| formula | symmetry | functional | result |
|---|---|---|---|
| RaCrTeO6 | C2 | r²SCAN | density of states effective mass for electrons 15 m0; effective density of states in the conduction band at 300 K 1.5e+21 cm^-3; energy of the next same-spin conduction band above the lowest conduction band 1.31 eV; effective hole mass 6.6 m0; DOS effective mass m*_DOS (holes) 7.1 m0; valence band effective density of states N_v at 300 K 4.8e+20 cm^-3 |
| orthorhombic La3 Pd2 Si3 | Cmcm, #63 | r²SCAN | per-atom electron population of the occupied La(5d) states 2.0; normalized first moment of the occupied La 5d projected density of states about E_F -2.29 eV; per-atom electron population of the occupied La(4f) states 0.2; normalized first moment of the occupied La 4f projected density of states about E_F -1.63 eV; per-atom electron population of the occupied Pd(4d) states 9.2; normalized first moment of the occupied Pd 4d projected density of states about E_F -3.46 eV |
| Sr3ZnGa3 | C2/m | r²SCAN | worst-axis ρ_0λ 43.8 ×10⁻¹⁶ Ω m² |
| hexagonal Fe1 Ga2 Ti6 | P-62m, #189 | r²SCAN + SOC | spin magnetisation 0.06 T |